First-principles data

r2SCAN predicts that triclinic Sm$_4$PdO$_7$ (space group P$\bar{1}$, no. 2) (remark: 4f moments left out) has a total spin moment of 0.00 μB per formula unit.